Calculated properties

compound  space group  system  functional  result
fluorite-type CoSi2  Fm-3m, #225  spin-orbit: if heavy  DFT (r2SCAN)  logarithmic average phonon frequency ω_log in r2SCAN, including any spin-orbit correction 27.4 meV; r2SCAN London penetration depth λL in the clean limit, including any SOC correction 36 nm; intrinsic coherence length ξ0 (r²SCAN, SOC-corrected where applicable) 1995 nm; λ × mean-squared phonon energy from r2SCAN (SOC correction included, if any) 438 meV²
CoNiSi4  R-3m, #166  spin-orbit: if heavy  DFT (r2SCAN)  logarithmic average phonon frequency ω_log in r2SCAN, including any spin-orbit correction 29.3 meV; λ × mean-squared phonon energy from r2SCAN (SOC correction included, if any) 292 meV²